Computed values

PBEsol gives O2 Te1 V2 (I4_1md) (remark: another spin order may be lower) a magnetic moment of 2.82 μB/formula unit.
r2SCAN+rVV10 predicts that Co2 Cu2 Ti1 (I4/mmm) (remark: another spin order may be lower) has a magnetic moment of 3.61 μB per formula unit.
PBE+D3(BJ) gives Sr3Fe2O5Cl2 (I4/mmm) (remark: other calculations of this phase find no net moment) a magnetic moment per formula unit of 7.71 μB.
r2SCAN gives La5Ag4 (C2/m) a total spin moment of 0.00 μB per formula unit.
rVV10 predicts that As3 Bi1 Pu4 (Pm-3m) (remark: another spin order may be lower) has a magnetic moment per formula unit of 20.01 μB.
r2SCAN+rVV10 predicts that Co6 Ni1 Pt1 (P-6m2) has a magnetic moment per formula unit of 12.03 μB.
vdW-DF3-opt2 predicts that B4 Mn3 (Immm) has a net magnetic moment of 2.04 μB/formula unit.
r2SCAN gives As2 Ir2 La1 (P4/nmm) a net moment per formula unit of 0.00 μB.
r2SCAN+rVV10 predicts that La8GaSb5 (I-4) has a total magnetic moment of 0.00 μB/formula unit.
r2SCAN gives C2 Mg1 N2 Ti3 (R-3m) a total magnetic moment of 0.00 μB per formula unit.
r2SCAN+rVV10 predicts that Mg1 P4 Rh6 (P-6m2) has a total magnetic moment per formula unit of 0.00 μB.
r2SCAN+rVV10 predicts that Ag3 Pr1 Te4 Tl2 (Pnma) (remark: 4f moments left out) has a total magnetic moment per formula unit of 0.00 μB.
r2SCAN+rVV10 predicts that La2 Sb4 Zn1 (P-4m2) has a magnetic moment per formula unit of 0.00 μB.
PBEsol gives MnPt8 (I4/mmm) a total magnetic moment per formula unit of 4.50 μB.
r2SCAN+rVV10 predicts that I6 Rb2 Ti1 (P-3m1) has a total magnetic moment per formula unit of 0.00 Bohr magnetons.
r2SCAN+U+rVV10 predicts that MnCl2 (Pn-3m) has a total spin moment per formula unit of 0.00 μB.
r2SCAN predicts that Ca2 Cu1 Er1 H2 (P4mm) (remark: 4f moments left out) has a total spin moment of 0.31 μB/formula unit.
OFR2 predicts that Ni5 Pr1 (P6/mmm) (remark: 4f moments left out) has a magnetic moment per formula unit of 1.6 μB.
r2SCAN+rVV10 predicts that Co1 Er1 Ga1 (Pnma) (remark: 4f moments left out) has a magnetic moment of 0.00 μB/formula unit.
LAK predicts that Cr1 Hf1 (P-6m2) (remark: another spin order may be lower) has a net moment of 2.42 μB/formula unit.
r2SCAN gives Cs1 Cu1 S1 Se2 Zr1 (Cmcm) a net magnetic moment of 0.00 μB per formula unit.
r2SCAN+rVV10 predicts that Ge4 Sn2 Te7 (R-3m) has a net magnetic moment of 0.00 μB per formula unit.
r2SCAN+rVV10 gives Ag1 Al1 Cd1 Te3 (I-42d) a net moment per formula unit of 0.00 μB.
HSE06 gives LaAl3O6 (C2/c) a total spin moment of 0.00 μB/formula unit.
LDA (VWN) gives PdNi2Al (P4/mmm) a magnetic moment per formula unit of 0.31 μB.
PBE predicts that I1 K2 O6 Sc1 (Fm-3m) has a net magnetic moment of 0.00 μB per formula unit.
r2SCANh gives Bi2Ti5Sn17O48 (C2) a magnetic moment of 0.00 μB per formula unit.
r2SCAN+rVV10 gives PdIn2 (I4/mcm) a magnetic moment of 0.00 μB/formula unit.
r2SCAN predicts that Li17 Mn1 N6 (Pmm2) (remark: the magnetic order is undecided) has a net magnetic moment of 4.02 μB/formula unit.
r2SCAN predicts that magnesium indium selenide (MgIn2Se4) (P2_1/m) has a magnetic moment of 0.00 μB/formula unit.
r2SCAN gives iron diantimonide (FeSb2) (Pnnm) a net moment per formula unit of 0.42 μB.
r2SCAN+rVV10 gives PtGeTe (Pca21) a magnetic moment of 0.00 μB per formula unit.